Calculated properties

At the DFT (r2SCAN) level, La₈IrAu₂C (P-1) shows a net spin magnetisation including spin-orbit coupling of 0.96 μB per formula unit.